Computed values

Formula, Method, log₁₀(exposure to coat the hole/(Pa·s))
BCl3 at T = 250 °C, B3LYP-D3(BJ) saddle energies with OrbMol vibrations in transition-state theory and a hole-coating simulation, 1.52